Computed values

| crystal | symmetry | functional | longitudinal speed of sound in a polycrystal [km/s] | transverse speed of sound in a polycrystal [km/s] | elastic Debye temperature [K] |
|---|---|---|---|---|---|
| Cu3 V1 | Pm-3m | PET-OMat-S (machine-learned potential) | 4.190 | 1.486 | 214.0 |
| Cu3Au-type PtCu3 | - | PET-OMAD-S (machine-learned potential) | 4.510 | 2.144 | 310.9 |